Computed values

NiMnSe₂ (P3̄m1, #164), at 300 K | DFT-r2SCAN | lattice thermal conductivity κL 3.8 W/mK | isotopically pure lattice thermal conductivity 3.9 W/mK | κL at 100 nm grain size 3.2 W/mK | thermal diffusivity of the lattice 1.7 mm²/s | CV/V 2.23 MJ/(m³ K) | heat-capacity-weighted anharmonic linewidth-to-frequency ratio in percent 2.2
CaYRh2Zn (Imm2), at 300 K | DFT-r2SCAN (remark: metallic, and in good metals electrons carry most of the heat; the lattice part leaves out scattering by electrons, so may be too high) | lattice thermal conductivity (κl) along [100] 3.9 W/mK | b-axis lattice thermal conductivity 3.1 W/mK | κ_lat (c axis) 3.0 W/mK